Formula, Space group, Case, Functional, Remark, Result
WFe2Ni, P4/mmm, at 5 GPa, EAM (force field), doubtful: it relaxed to a cell whose proportions differ from the given one's by over 8%, lowest Γ-point phonon frequency excluding acoustic modes (imaginary reported as negative) 114.8 cm^-1
NpRh2K2S6, "C2/m, no. 12", -, r2SCAN meta-GGA, -, electric field gradient V_zz at K -3.34 ×10²¹ V/m²; asymmetry parameter η of the K EFG tensor 0.20; magnitude of e²qQ/h at the K site 4.88 MHz; max. NQR freq. (K) 2.45 MHz; electric field gradient V_zz at Rh -0.73 ×10²¹ V/m²; asymmetry parameter η of the Rh EFG tensor 0.42
lanthanum nickel manganese oxide, "Cc, no. 9", -, r2SCAN+U, -, theoretical minimum direct band gap 2.08 eV
Ba3SiO5, I4/mcm, -, r2SCAN meta-GGA, -, Ba c-axis RMS displacement at 298 K 0.094 Å; Ba RMS displacement ⊥ c at 298 K 0.093 Å; Si c-axis RMS displacement at 298 K 0.067 Å; Si RMS displacement ⊥ c at 298 K 0.080 Å; O c-axis RMS displacement at 298 K 0.115 Å; O RMS displacement ⊥ c at 298 K 0.120 Å
film of ZnSiAs2 (110) on cubic La2O3 (110), -, -, r2SCAN+rVV10 with HSE06 band edges, -, E_v(ZnSiAs2) - E_v(La2O3) 2.83 eV; E_c(ZnSiAs2) - E_c(La2O3) -0.39 eV
film of Ba3MgNb2O9 (10-12) on AgCoO2 (10-10), -, -, r2SCAN+rVV10 with HSE06 band edges, -, E_v(Ba3MgNb2O9) - E_v(AgCoO2) -1.28 eV; E_c(Ba3MgNb2O9) - E_c(AgCoO2) 0.18 eV
AuNb4C2Sb, "P-6m2, no. 187", -, r2SCAN meta-GGA, -, electric field gradient V_zz at Sb -17.2 ×10²¹ V/m²; asymmetry parameter η of the Sb EFG tensor 0.00; magnitude of e²qQ/h at the Sb site 226 MHz; max. NQR freq. (Sb) 67.9 MHz
FeGd2SbO7, "Imma, no. 74", -, r2SCAN+U, -, conduction-band effective mass 3.60 m_e
Zn3Ni2Ti3, "P-62m, no. 189", -, r2SCAN meta-GGA, -, G 56 GPa; modulus of elasticity in tension 149 GPa
Mo2AgSbO8, "I-4, no. 82", -, HSE06 hybrid DFT, -, theoretical energy band gap 2.77 eV
ScMgTlCl6, "P-31c, no. 163", -, r2SCAN+rVV10, -, K/G 2.50; longitudinal wave velocity 3.28 km/s; S-wave velocity V_S 1.67 km/s; mean acoustic wave velocity 1.88 km/s; θ_Debye 184 K; minimum lattice thermal conductivity 0.40 W/mK
Sr3S2Se, "P-3m1, no. 164", -, MS-B86bl, -, conduction-band effective mass 0.43 m_e